| compound | space group | case | theory | remark | result | lab value |
|---|---|---|---|---|---|---|
| cubic ZnS(110) covered by BeSe(110) | - | - | r2SCAN+rVV10 | this method missed its lab check | conduction-band offset (BeSe minus ZnS) 0.51 eV | - |
| Ac1 Ag1 Pb1 | #186 | - | r²SCAN | - | computed band gap in the presence of spin-orbit coupling 0.00 eV | - |
| N3 W1 Y1 | #40 | - | r²SCAN | - | cell volume per atom 14.8 Å³/atom | - |
| L12 MnNi3 | #221 | +1% uniaxial deformation along [001] | PBEsol | - | near-Fermi-level density of states (DOS, window half-width ≈ 0.2 eV) 1.134 states/eV per atom; Fermi-surface average of vF 2.393 10⁵ m/s; spin polarisation near the Fermi level 13.82 %; maximum spin magnetic moment on a single atom 3.057 μB; energy difference ΔE with respect to the unstrained lattice 0.587 meV per atom; σ_uniaxial (tensile > 0) 1.803 GPa | unstrained MnNi3 (Cu3Au type, ordered, Pm-3m): ordered moment = 3.18 μB (for Mn, 298 K, neutron diffraction) |
| Pt4 Sn1 | #87 | - | r²SCAN | - | ε′(633 nm) -6.8; ε2 at 633 nm 22 | - |
| Al5 As2 Bi2 Sb1 | #160 | - | PBEsol | - | lowest zone-center optical phonon frequency (negative if imaginary) 27.46 cm^-1 | - |
| Al1 Li4 O6 Sb1 | #5 | - | r²SCAN | - | C46 -27.4 GPa | - |
| Y2InCl7 | Pnma | - | r2SCAN and r2SCAN+rVV10 | has imaginary modes | ion-clamped dielectric constant 3.51; refraction index 1.87; double refraction 0.065; normal-incidence reflectivity from ε∞ 0.092; electronic contribution to the polarizability 29.3 Å³ per formula unit; highest longitudinal-optic (LO) polar mode frequency 299 cm^-1 | - |
| C5 Ca2 Ni3 Sr2 | #12 | - | r²SCAN | - | shear modulus μ 32.7 GPa; E 86.4 GPa; lateral contraction ratio ν 0.32; volumetric mass density 4.13 g/cm^3; hydrostatic bulk modulus 80.0 GPa; universal anisotropy factor AU 2.6 | - |
| Nb1 Ti8 | #139 | - | r²SCAN | - | shortest Ti–Ti distance 2.87 Å; first-neighbor distance r(Ti–Nb) 2.92 Å | - |
| α-zirconium | - | - | r²SCAN | - | plasma frequency ωp 4.1 eV; rms Fermi velocity 0.45 ×10⁶ m/s; ω_log 13 meV; Allen–Dynes root-mean-square phonon frequency ω2 14 meV; EPC constant λ × second moment of the phonon energy ⟨ω²⟩ 110 meV²; phonon energy at 50% of the integrated e-ph coupling strength λ 12 meV | - |
| TiN(100) on CrN(100) | - | - | r2SCAN+rVV10 | - | minimum interfacial distance 2.10 Å; interfacial dipole shift -0.64 eV | - |
| NaRuF6 | R-3 | -0.5% biaxial strain in the (0001) plane | HSE06 | doubtful: it relaxed to a cell whose proportions differ from the given one's by over 8% | lowest zone-center optical phonon frequency (negative if imaginary) 29.36 cm^-1 | - |
| As2 La3 Se1 | #71 | - | r2SCAN+rVV10 | - | first-neighbor distance r(La–As) 3.04 Å; first-neighbor distance r(La–Se) 3.07 Å | - |
| CaCdS2 | P3m1 | (11-20) surface | r²SCAN | - | surface energy 0.53 J/m2 | - |
| Bi2 O4 Te1 Y1 | #123 | - | r²SCAN | - | reflectivity for light of wavelength 450 nm 20 %; reflectivity for light of wavelength 550 nm 13 %; reflectivity for light of wavelength 633 nm 13 %; reflectivity for light of wavelength 650 nm 13 % | - |
| K4 Nb2 O23 Si8 | #2 | (110) surface plane, O-terminated, with K, KO, Si and O beneath, from the bulk band edges | HSE06 | - | surface ionisation energy 7.56 eV | - |
| Ca1 Pb1 Pd1 | #62 | - | r²SCAN | - | E_f -0.70 eV/atom | - |
| Al1 Sr5 Zn4 | #123 | - | r²SCAN | - | plasma frequency 4.49 eV; root mean square (RMS) electron velocity on the Fermi surface 5.87 ×10⁵ m/s; electrical resistivity times electron MFP 16.2 ×10⁻¹⁶ Ω m²; lowest Drude plasma frequency 4.23 eV; largest intraband plasma frequency 4.61 eV; resistivity–mean free path product along the best axis 14.5 ×10⁻¹⁶ Ω m² | - |
| Ba4 Fe2 I5 S4 | #87 | - | r²SCAN | - | B0 28 GPa | - |
| VNiSi | Pnma | - | r²SCAN | - | E_f -0.62 eV/atom | - |
| Ag2Al | C2/c | (100) surface, 10.6 Å film | HSE06 | - | computed energy band gap 0.00 eV | - |
| Nb3MnC | Cmcm | - | PBEsol | - | shear modulus μ 121 GPa; E 311 GPa | - |
| YScPd14 | P4/mmm | - | r²SCAN | - | colour parameter L* 78; a* (CIELAB colour) 3; yellowness (b*) -5; CIELAB chroma C* 6 | - |
| Ag1 F6 Ir1 Pd1 | #102 | - | r2SCAN shifted to the HSE06 gap | - | ordinary refractive index at 589 nm 1.17; refractive index along the c axis at 589 nm 1.74 | - |
| Fm-3m BaF2(111) on P-3m1 SnS2(0001) | - | - | r2SCAN+rVV10 | - | ideal work of separation (W_sep) 0.222 J/m2; minimum interfacial distance 3.02 Å; interfacial dipole shift -0.0783 eV | - |
| Fe2 Hf1 Ta1 | #225 | - | r²SCAN | - | ħω_p (intraband, unscreened) 3.98 eV; first (lowest) plasmon energy 20.35 eV; solar absorptance of an opaque sample 44 %; fraction of daylight transmitted by a 10-nm-thick film 18 %; mean ε2 over 800–2500 nm (interband only, no Drude term) 29 | - |
| Ge2 S6 Sn1 | #43 | - | r2SCAN+rVV10 | - | cell volume per atom 26.5 Å³/atom | - |
| B6 Mg1 Mn2 | #71 | - | r²SCAN | - | shear modulus μ 119 GPa; E 293 GPa; lateral contraction ratio ν 0.23; volumetric mass density 4.15 g/cm^3; hydrostatic bulk modulus 176 GPa; universal anisotropy factor AU 1.5 | - |
| tungsten trioxide | #204 | - | r2SCAN shifted to the HSE06 gap | - | direct absorption coefficient at 589 nm 0.0065 per μm; photovoltaic efficiency limit of a 0.5 μm film from direct optical transitions 7.3 % | - |
| F12 Sb2 Sr1 | #2 | antisite Sb on the Sr sublattice | r2SCAN+rVV10 with HSE06 band edges | further charges may be stable | (1+/3+) transition level above the valence band 1.82 eV; (1+/3+) transition level below the conduction band 5.42 eV | - |
| La2Ni2O5 | P42/m | - | r2SCAN+U | - | electron effective mass 2.60 m0 | - |